Computed values

| Compound | Space group | Theory | Valence band edge splitting ΔE<sub>v</sub> between spin channels [eV] | Opposite-spin CBM relative to the overall CBM [eV] |
|---|---|---|---|---|
| LiMnTiF<sub>6</sub> | No. 150 | r2SCAN+U | 1.48 | 0.66 |
| K<sub>2</sub>VF<sub>5</sub>·H<sub>2</sub>O | No. 15 | r2SCAN+U | 3.24 | 1.25 |
| chalcanthite (CuSO<sub>4</sub>·5H<sub>2</sub>O) | - | r2SCAN+U+rVV10 | 0.22 | 2.70 |
| CuMoTeO6 | P-421m | r2SCAN+U+rVV10 | 0.02 | 1.79 |
| Ca<sub>2</sub>CoNpO<sub>6</sub> | No. 14 | r2SCAN+U | 0.05 | 0.20 |
| Co3OF5 | P-1 | r2SCAN+U | 0.10 | 2.25 |